With DFT (r2SCAN), we obtain for the trigonal KMnSbI6(11-20) surface (space group P312) (11.3 Å thin film) (remark: doubtful: the result may have an error that comes from the set-up or the analysis) a maximum spin magnetic moment on a single atom of 4.598 μ_B. Calculations on orthorhombic MnTaO5 (space group Pnma) with r2SCAN+U yield an electron effective mass along a of 0.92 m0, an effective electron mass in the c direction of 11 m0 and an electron m* (∥ b) of 12 m0. With DFT (PBEsol), we obtain for SrSnSb2O8 (space group C2/m) an atomic volume of 15 Å^3/atom. With hybrid DFT (HSE06), we obtain for Sn_In in spinel ZnIn2O4 (space group Fd-3m) a donor level (+/0) above E_v of 2.92 eV and a donor level (+/0) below E_c of 0.03 eV. With DD-RSH-CAM, we obtain for S_Bi in orthorhombic Bi2Se2S (space group Pnma) (Wyckoff position 4c at (0.01, 0.25, 0.17)) a transition level (+/-) above E_v of 0.62 eV and a transition level (+/-) below E_c of 0.85 eV. With DFT (r2SCAN), we obtain for hexagonal TiTaAl (space group P6_3/mmc) (remark: without LO-TO splitting) a highest optical phonon frequency at Γ of 361 cm⁻¹. Calculations on Cs3Cu2O4 (space group Cmcm) with hybrid DFT (HSE06) yield a computed min. direct gap of 2.23 eV. Calculations on Ca_Ba in monoclinic BaCa5Te6 (space group C2/m) (at the defect's most favorable μ limit) with r2SCAN+rVV10 with HSE06 band edges (remark: Its formation energy is below zero at every Fermi level, so either the crystal takes up this defect in bulk, or a competing phase that would limit it isn't listed) yield an E_form at the VBM (q = 0) of -0.34 eV. With r2SCAN+U+rVV10, we obtain for Cs3Fe2Cl9 (space group P63/mmc) a main component V_zz of the EFG tensor at Fe of 1.88 ×10²¹ V/m² and a η of the EFG at Fe of 0.01. Calculations on triclinic Cu3MgV4O14 (space group P1) with DFT (r2SCAN) yield a first-neighbor distance r(V–O) of 1.64 angstrom, a first-neighbor distance r(Cu–O) of 1.89 angstrom and a first-neighbor distance r(Mg–O) of 1.99 angstrom. Calculations on InAlS2 (space group C2/c) with HSE06 + spin-orbit coupling yield an intrinsic thermopower along the most conductive direction at 600 K of -195 μV K⁻¹, an intrinsic thermopower along the most conductive direction at 900 K of -161 μV K⁻¹, a thermopower S at 600 K (undoped, direction of second-highest electrical conductivity) of -125 μV K⁻¹, a thermopower S at 900 K (undoped, direction of second-highest electrical conductivity) of -158 μV K⁻¹, an intrinsic S at T = 600 K along the principal axis with the smallest σ of -286 μV K⁻¹ and an intrinsic S at T = 900 K along the principal axis with the smallest σ of -82 μV K⁻¹. Calculations on orthorhombic TiBrI2 (space group Ama2) with r2SCAN+D3(BJ) yield an electronic density of states near the Fermi level (within about 0.2 eV) of 0.586 states/eV per atom, a spin polarisation near the Fermi level of 99.80 % and a maximum spin magnetic moment on a single atom of 0.927 μ_B.